| Crystal | Symmetry | Case | Functional | Remark | Result |
|---|---|---|---|---|---|
| beta-InSe | - | lithium replacing indium (LiIn) | the study of a defect in DD-RSH-CAM (with r²SCAN+rVV10's lattice and size correction) | - | defect acceptor level above the VBM (DD-RSH-CAM) 1.28 eV; min(E$_T$ − E$_V$, E$_C$ − E$_T$) for the deepest defect level in DD-RSH-CAM 0.27 eV |
| Sn$_3$Zn$_2$CdS$_3$Se$_3$ | Cm | - | HSE06 | - | volumetric mass density 4.695 g/cm³; average nearest-neighbor distance 2.521 Å; unit cell dimension a 15.16 Å; b-axis length 4.104 Å; lattice constant c 10.61 Å; conventional-cell β 92.41 degrees |
| VRh$_2$ | Pnma | - | r²SCAN | - | absorptive part of the interband relative permittivity at 0.5 eV 85; absorptive part of the interband relative permittivity at 0.75 eV 53; absorptive part of the interband relative permittivity at 1 eV 44; absorptive part of the interband relative permittivity at 1.25 eV 39; absorptive part of the interband relative permittivity at 1.5 eV 42; absorptive part of the interband relative permittivity at 2 eV 45 |
| AgCd$_2$GaS$_4$ | P2 | neutral silver vacancy (VAg) | r²SCAN | - | change in total supercell magnetisation on introducing a vacancy 0.00 μB |
| Cd5S2Se3 | I4/mmm | -2.4% uniaxial strain along [001] | PBEsol | - | volume per atom 21 Å3/atom |
| Ti3SiO | Cmcm | - | r²SCAN | - | highest phonon energy ħω_max 66 meV |
| LaRhN | P4$_2$/mmc | - | r²SCAN | - | 450 nm reflectance 38 %; 550 nm reflectance 54 %; 633 nm reflectance 55 %; 650 nm reflectance 55 % |
| LiTi$_2$Cl$_6$ | P$\bar{3}$1m | - | r²SCAN+rVV10 | - | energy of exfoliation 12.7 meV/Å^2; exfoliation energy without dispersion correction 2.07 meV/Å^2 |
| NbFeB | P$\bar{6}$2m | j: 1.0, double counting: fixed, bands: pbesol, kelvin: 600 | PBEsol+DMFT at 600 K with J = 1 eV and a fixed double counting, paramagnetic | - | DMFT gap in the paramagnetic phase 0.0 eV; m*/m$_{band}$ (DMFT) 1.93; DMFT electronic specific heat coefficient per formula unit 8.3 mJ/(mol K²); largest long-lived local moment along one axis in paramagnetic DMFT 0.72 μB; largest equal-time local moment ⟨m_z²⟩^(1/2) from dynamical mean-field theory (DMFT) 1.925 μB |
| SnTaO$_3$ | C2 | silver interstitial (Ag$_{i}$) | a hydrogen-like model (on r²SCAN's band mass) | a hydrogen-like estimate | donor depth below E$_c$ 0.00 eV; ionisation energy of the defect's deepest level with respect to the closer band edge 0.01 eV |
| CsCdScF$_6$ | Imma | - | r²SCAN | - | EFG V$_{zz}$ (Cs) 0.69 ×10²¹ V/m²; electric field gradient asymmetry η at the cesium nucleus 0.44; magnitude of the Cs quadrupole coupling constant 0.057 MHz; highest NQR transition frequency for Cs 0.012 MHz; EFG V$_{zz}$ (Cd) 7.35 ×10²¹ V/m²; electric field gradient asymmetry η at the cadmium nucleus 0.73 |
| amorphous Al$_2$O$_3$-SiO$_2$ (48.5 mol% SiO$_2$, balance Al$_2$O$_3$) | - | - | r²SCAN+rVV10 | a learned potential made the glass | average Al Born effective charge Z* 2.77 e; average O Born effective charge Z* -1.74 e; average Si Born effective charge Z* 3.17 e |